| formula | symmetry | method | result |
|---|---|---|---|
| tin iron aluminum oxide (Sn₄FeAl₂O) | P-3m1, no. 164 | r2SCAN | unit cell volume (Z = 1) 154.8 Å³; volume per atom 19.35 Å³ |
| Ca₂Pd₂Al intermetallic | C2/c, no. 15 | r2SCAN | unit cell volume 432.4 Å³; number of atoms in the cell 20 |
| Ta₂Nb₂NiPd intermetallic | P4mm, no. 99 | optB88-vdW | unit cell volume (Z = 1) 98.20 Å³ |
| TaSn₂ intermetallic | Fddd, no. 70 | r2SCAN | unit cell volume 1073 Å³; number of formula units Z 16 |
| copper gallium aluminum oxide (Cu₂GaAlO₄) | I-4, no. 82 | PBEsol | unit cell volume 179.6 Å³; number of atoms in the cell 16 |
| manganese gallium silicide (Mn₂GaSi) | Immm, no. 71 | PBEsol | unit cell volume (8 atoms) 95.52 Å³ |
| D03 LaMg₃ | - | r2SCAN | unit cell volume 419.8 Å³; number of atoms in the cell 16 |
| fcc thorium | - | r2SCAN | unit cell volume (4 atoms) 128.5 Å³ |
| sodium calcium phosphide (NaCaP) | F-43m, no. 216 | r2SCAN | unit cell volume (Z = 4) 309.2 Å³ |
| Sc2Al2Sn | P4/mbm | PBE | unit cell volume 209.0 Å³; number of atoms in the cell 10 |
| ZrPd₃ intermetallic | I4/mmm, no. 139 | LDA | unit cell volume 122.8 Å³; number of formula units Z 2 |
| Cu₂BH₃S₄ | Cm, no. 8 | HSEsol | unit cell volume 264.8 Å³; number of formula units Z 2 |
| KAgAl2S4 | I-42m | r2SCAN | unit cell volume 376.1 Å³; number of atoms in the cell 16; volume per atom 23.50 Å³ |
| ThBi₂ intermetallic | P4/nmm, no. 129 | r2SCAN | unit cell volume (Z = 2) 193.4 Å³ |
| Ca₂CdCuGa₆ intermetallic | C222, no. 21 | PBEsol+D3(BJ) | unit cell volume (20 atoms) 365.5 Å³; volume per atom 18.27 Å³ |
| barium scandium molybdenum oxide (Ba₂ScMoO₆) | Fm-3m, no. 225 | PBEsol | unit cell volume 536.5 Å³; number of formula units Z 4 |